DFT results

compound & symmetry & theory & result & experiment \\
\hline
orthorhombic Sc₂WRu₃ & Cmmm, no. 65 & r2SCAN & elastic shear modulus 101 GPa; Young's modulus E 259 GPa; Poisson coefficient 0.28; ρ 10.1 g/cm³; bulk modulus (K) 194 GPa; AU 0.16 & - \\
orthorhombic V₅Mn₆Ga & Immm, no. 71 & r2SCAN & elastic shear modulus 77 GPa & - \\
orthorhombic Y₃Pd₂Al₉ & Immm, no. 71 & r2SCAN & elastic shear modulus 59.7 GPa; Young's modulus E 148 GPa; Poisson coefficient 0.23; ρ 4.60 g/cm³; bulk modulus (K) 91.3 GPa; AU 0.64 & - \\
ThCr2Si2-type YIr₂Si₂ & - & r2SCAN & elastic shear modulus 115 GPa; Young's modulus E 287 GPa; Poisson coefficient 0.25; ρ 10.7 g/cm³; bulk modulus (K) 187 GPa; AU 0.15 & - \\
Sr2PdSn2 & C2/m & r2SCAN & elastic shear modulus 23.9 GPa; Young's modulus E 61.7 GPa; Poisson coefficient 0.29; ρ 5.95 g/cm³; bulk modulus (K) 48.1 GPa; AU 0.36 & - \\
cubic Y₄Pd₁₂Al & Im-3m, no. 229 & r2SCAN & elastic shear modulus 45.0 GPa; Young's modulus E 122 GPa; Poisson coefficient 0.35; ρ 9.36 g/cm³; bulk modulus (K) 138 GPa; AU 0.00 & - \\
L12 LaPb3 & Pm-3m & r2SCAN & elastic shear modulus 17.8 GPa; Young's modulus E 47.9 GPa & - \\
ilmenite-type NaNbO3 & R-3 & r2SCAN+rVV10 & elastic shear modulus 45 GPa; Young's modulus E 116 GPa & - \\
trigonal MgZnNiF₆ & P-31c, no. 163 & r2SCAN+U & elastic shear modulus 49.3 GPa; Young's modulus E 129 GPa; Poisson coefficient 0.31; ρ 4.43 g/cm³; bulk modulus (K) 110 GPa; AU 0.40 & - \\
tetragonal LaNiGe & I4₁md, no. 109 & r2SCAN & elastic shear modulus 33.7 GPa; Young's modulus E 90.3 GPa; Poisson coefficient 0.34; ρ 7.08 g/cm³; bulk modulus (K) 93.5 GPa; AU 0.09 & - \\
cubic HfPd₂Zn & Fm-3m, no. 225 & r2SCAN & elastic shear modulus 33.9 GPa; Young's modulus E 95.3 GPa; Poisson coefficient 0.40; ρ 11.8 g/cm³; bulk modulus (K) 165 GPa; AU 2.4 & - \\
rhombohedral SrZn & R-3m, no. 166 & r2SCAN+rVV10 & elastic shear modulus 8.4 GPa; Young's modulus E 22.3 GPa; Poisson coefficient 0.33; ρ 3.75 g/cm³; bulk modulus (K) 19.7 GPa; AU 1.4 & - \\
GeO2 & Ima2 & r2SCAN & elastic shear modulus 15.7 GPa; Young's modulus E 39.8 GPa; Poisson coefficient 0.27; ρ 3.01 g/cm³; bulk modulus (K) 20.7 GPa; AU 2.9 & GeO2 (amorphous): density = 3.64 g/cm³, bulk modulus = 23 GPa; GeO2 (amorphous, glass): Young's modulus = 43.3 GPa; GeO2 (amorphous, vitreous): shear modulus = 18.1 GPa (298 K), Poisson's ratio = 0.197 (298 K) \\
cubic NbFe₂Ru & F-43m, no. 216 & r2SCAN & elastic shear modulus 83.6 GPa; Young's modulus E 221 GPa; Poisson coefficient 0.32; ρ 9.18 g/cm³; bulk modulus (K) 211 GPa; AU 0.15 & - \\
Ruddlesden–Popper K₂La₂Ti₃O₁₀ & - & r2SCAN & elastic shear modulus 60.3 GPa; Young's modulus E 154 GPa; Poisson coefficient 0.28; ρ 4.89 g/cm³; bulk modulus (K) 112 GPa; AU 1.0 & - \\
Pd2MnIn & Fm-3m & r2SCAN & elastic shear modulus 33.0 GPa; Young's modulus E 91.7 GPa; Poisson coefficient 0.39; ρ 9.80 g/cm³; bulk modulus (K) 137 GPa; AU 8.1 & - \\